Simulation summary

| compound | symmetry | functional | result |
|---|---|---|---|
| Rb2AuI | Fm-3m | HSE06 hybrid DFT | unit cell volume (16 atoms) 658.1 Å³ |
| LiMnAs2O7 | C2 | PBE+U | volume of the unit cell 271.3 Å³; number of atoms in the cell 22 |
| trigonal InBaGeH | P3m1, #156 | SevenNet-0 (machine-learned potential) | cell volume 100.4 Å³; number of formula units Z 1 |
| monoclinic Sn2S3Se | Cm, #8 | MACE-MPA-0+D3(BJ) (machine-learned potential) | unit cell volume 276.0 Å³; number of atoms in the cell 12; volume per atom 23.00 Å³ |
| Sc6Ru4Ir | Imm2 | r²SCAN+SOC | unit cell volume (22 atoms) 389.4 Å³ |
| rhombohedral barium magnesium iridium oxide (Ba2MgIrO6) | R-3m, #166 | r2SCAN meta-GGA | conventional cell volume (hexagonal axes) 823.8 Å³; number of atoms in the cell 60; volume per atom 13.73 Å³ |
| Ta2MnPt9 | P4/mmm | HISS | cell volume V 183.9 Å³; number of formula units Z 1; volume per atom 15.32 Å³ |
| tetragonal titanium rhodium germanide (TiRh2Ge2) | I4/mmm, #139 | HSE06 hybrid DFT | unit-cell volume (10 atoms) 157.0 Å³ |
| orthorhombic W-Mo compound WMo | Cmmm, #65 | PET-OMat-S (machine-learned potential) | cell volume V 63.94 Å³; number of formula units Z 2 |
| tetragonal lead iron bismuth oxide (Pb2FeBiO6) | P4/mmm, #123 | RPBE | cell volume (Z = 1) 146.7 Å³ |
| cubic MoNa2O4 | - | LAK | unit-cell volume 736.3 Å³; number of atoms in the cell 56 |
| triclinic AlPS3Se | P1, #1 | SevenNet-l3i5 (machine-learned potential) | cell volume V (Z = 1) 146.3 Å³; volume per atom 24.38 Å³ |
| trigonal yttrium aluminum nitride (YAl2N3) | P3m1, #156 | LAK | cell volume (Z = 1) 77.85 Å³ |
| triclinic Al3GaIn2P2N4 | P1, #1 | DFT (PBE) | volume of the unit cell (12 atoms) 181.9 Å³ |
| LiTlBeCl6 | P1 | r²SCAN+rVV10 | cell volume 196.7 Å³; number of atoms in the cell 9; volume per atom 21.86 Å³ |
| orthorhombic Cs2SO4 | - | LAK | volume of the conventional unit cell 563.4 Å³; number of atoms in the cell 28; volume per atom 20.12 Å³ |
| α-quartz GeO2 | P3221, #154 | r2SCAN meta-GGA | unit cell volume 122.4 Å³; number of atoms in the cell 9 |
| TiNiCuSi2 | I-4m2 | r2SCAN meta-GGA | unit cell volume (Z = 2) 130.3 Å³; volume per atom 13.03 Å³ |
| hexagonal ZnS | - | DFT (PBE) | volume of the conventional unit cell (4 atoms) 80.81 Å³ |
| trigonal Cu2BaGeS4 | P3121, #152 | DFT (PBEsol) | unit cell volume (Z = 3) 502.8 Å³ |
| rhombohedral thallium bismuth telluride (TlBiTe2) | R-3m, #166 | HSE06+D3 | cell volume (hexagonal axes) 394.8 Å³; number of formula units Z 3; volume per atom 32.90 Å³ |
| hexagonal thallium arsenide (TlAs2) | P6/mmm, #191 | MACE-MPA-0 (machine-learned potential) | volume of the unit cell (Z = 1) 70.87 Å³ |
| Heusler Ni2MnSb | Fm-3m | AM05 | unit-cell volume 211.9 Å³; number of formula units Z 4 |
| marcasite FeTe2 | Pnnm, #58 | r²SCAN0 | volume of the unit cell (6 atoms) 146.8 Å³ |
| orthorhombic lanthanum magnesium hydride (La2MgH8) | Immm, #71 | r2SCAN meta-GGA | cell volume (22 atoms) 234.3 Å³ |
| orthorhombic Nb-W compound Nb5W3 | Cmmm, #65 | HISS | cell volume V 270.0 Å³; number of atoms in the cell 16; volume per atom 16.87 Å³ |
| SiC3 | R3m | SevenNet-0 (machine-learned potential) | unit cell volume (hexagonal axes) 96.84 Å³; number of atoms in the cell 12 |
| Ba2CeTiO6 | Fm-3m | r2SCAN meta-GGA | conventional cell volume (Z = 4) 596.4 Å³ |
| tetragonal palladium germanide (Pd2Ge) | P4/nmm, #129 | HSE06 hybrid DFT | cell volume V (Z = 2) 92.24 Å³ |
| triclinic Pt2SeTe3 | P-1, #2 | rev-vdW-DF2 | unit cell volume 298.0 Å³; number of atoms in the cell 12 |
| tetragonal VIn2AsO8 | I-4, #82 | DFT (PBEsol) | conventional cell volume (24 atoms) 261.8 Å³ |
| cubic magnesium zinc telluride (MgZn3Te4) | P-43m, #215 | r2SCAN meta-GGA | cell volume V (8 atoms) 239.0 Å³; volume per atom 29.87 Å³ |